Simulation summary

According to DFT-r2SCAN, 9R-RuBaO3 has a cell volume V (hexagonal axes, 45 atoms) of 621.5 Å³.